PtCoFe$_2$ in P$\bar{6}$m2; DFT-PBEsol; average volume per atom: 12.3 Å3/atom
film of LaSF(001) [P4/nmm] on LaBr$_3$(10$\bar{1}$1) [P6$_3$/m]; r²SCAN+rVV10 with HSE06 band edges; barrier height for holes going from LaSF to LaBr$_3$: 0.367 eV; barrier height for electrons going from LaBr$_3$ to LaSF: -1.68 eV
Zr$_2$La$_2$O$_5$S$_2$ in I4/mmm; DFT-r2SCAN; electric field gradient (EFG) V$_{zz}$ at lanthanum nuclei: 2.49 ×10²¹ V/m²; EFG asymmetry parameter η at the La site: 0.00; La quadrupolar coupling constant C$_Q$ (absolute value): 12.4 MHz; La NQR frequency ν$_{NQR}$ (highest line): 2.66 MHz; electric field gradient (EFG) V$_{zz}$ at zirconium nuclei: 4.65 ×10²¹ V/m²; EFG asymmetry parameter η at the Zr site: 0.00
Ca2Co(CN)2 in Ibam; DFT-r2SCAN; mean Bader effective charge Q$_B$ of Ca: 1.48 e; mean Bader effective charge Q$_B$ of Co: 0.40 e; mean Bader effective charge Q$_B$ of C: 0.03 e; mean Bader effective charge Q$_B$ of N: -1.71 e